DFT results

Within r²SCAN with HSE06 band edges, F$_{\mathrm{O}}$ in HfSnO$_4$ [Cmmm] (4h site at (0.2, 0, 0.5), under the most favorable growth conditions for the defect) (remark: further charges may be stable) is found to have a defect formation energy with E$_F$ halfway between the VBM and CBM of -0.51 eV.
Within r²SCAN with HSE06 band edges, N on O's site in double perovskite Ba2YSbO6 [Fm-3m] (in the growth that favours it most) is found to have a defect formation energy with E$_F$ halfway between the VBM and CBM of 2.27 eV.
V$_{\mathrm{Pd}}$ in BaPdTeO$_6$ [P312] (host decomposition products as atomic reservoirs) was studied in r²SCAN with HSE06 band edges (remark: further charges may be stable), where its defect formation energy with E$_F$ halfway between the VBM and CBM equals 5.74 eV.
O$_{\mathrm{i}}$ in orthorhombic calcium titanium oxide (in the growth regime where the defect forms most readily) was studied in r²SCAN with HSE06 band edges (remark: By its imaginary polar vibration the perfect crystal would distort at 0 K, and these numbers are for the undistorted form), where its defect formation energy with E$_F$ halfway between the VBM and CBM equals 2.87 eV.
Interstitial O in Bi3Al5O12 [Ia-3d] (in the growth that favours it most) was studied in r²SCAN with HSE06 band edges, where its defect formation energy with E$_F$ halfway between the VBM and CBM equals 1.46 eV.
Al$_{\mathrm{Mg}}$ in ordered Mg$_{0.125}$Zn$_{0.875}$Se [F$\bar{4}$3m] (in the growth regime where the defect forms most readily) was studied in r²SCAN with HSE06 band edges, where its defect formation energy with E$_F$ halfway between the VBM and CBM equals -0.56 eV.
Cl$_{\mathrm{O}}$ in ordered Mg$_{0.5}$Hg$_{0.5}$O [R$\bar{3}$m] (host decomposition products as atomic reservoirs) was studied in r²SCAN with HSE06 band edges (remark: further charges may be stable), where its defect formation energy with E$_F$ halfway between the VBM and CBM equals 2.27 eV.
V$_{\mathrm{P}}$ in AgIn$_3$P$_2$Te$_2$ [P$\bar{4}$m2] (in the growth regime where the defect forms most readily) was studied in r²SCAN+rVV10 with HSE06 band edges, where its defect formation energy with E$_F$ halfway between the VBM and CBM equals 2.29 eV.
Interstitial Ca in Ca5Ga6O14 [Cmc21] (in the growth that favours it most) was studied in r²SCAN with HSE06 band edges (remark: further charges may be stable), where its defect formation energy with E$_F$ halfway between the VBM and CBM equals 0.30 eV.
B$_{\mathrm{Sn}}$ in antiperovskite Sr$_3$SnO (in the growth regime where the defect forms most readily) was studied in r²SCAN+rVV10 with HSE06 band edges, where its defect formation energy with E$_F$ halfway between the VBM and CBM equals 3.03 eV.
Within r²SCAN with HSE06 band edges, O$_{\mathrm{i}}$ in kyanite (Al$_2$SiO$_5$) (in the growth regime where the defect forms most readily) is found to have a defect formation energy with E$_F$ halfway between the VBM and CBM of 4.09 eV.
Within r²SCAN with HSE06 band edges, V$_{\mathrm{Ba}}$ in Ba$_2$MgB$_6$O$_{12}$ [R$\bar{3}$] (in the growth regime where the defect forms most readily) is found to have a defect formation energy with E$_F$ halfway between the VBM and CBM of 1.38 eV.
Within r²SCAN with HSE06 band edges, Mg on In's site in In2O3 [Pbcn] (in the growth that favours it most) is found to have a defect formation energy with E$_F$ halfway between the VBM and CBM of 1.69 eV.
V$_{\mathrm{S}}$ in AgGaSiS$_4$ [I$\bar{4}$] (in the growth regime where the defect forms most readily) was studied in r²SCAN with HSE06 band edges, where its defect formation energy with E$_F$ halfway between the VBM and CBM equals 1.58 eV.